Simulation summary

| formula | space group | functional | result |
|---|---|---|---|
| PdCd | Pnma | DFT-PBEsol | unit cell volume (Z = 4) 132.5 Å³; volume per atom 16.56 Å³ |
| barium strontium hafnium oxide (BaSrHf2O6) | Cmmm | MACE-MPA-0 (machine-learned potential) | cell volume 289.9 Å³; number of formula units Z 2 |